- Li2BaSiSe4 [#121]: r2SCAN+rVV10 calculated electronic band gap 2.32 eV [experiment: band gap = 2.47 eV (tetragonal)]
- RbZrCl5 [C2/m]: r2SCAN+rVV10 calculated electronic band gap 3.20 eV
- CsTl2NbS4 [#121]: HSE06 calculated electronic band gap 3.17 eV
- sulvanite-type Cu3TaTe4: r2SCAN+D3 calculated electronic band gap 1.27 eV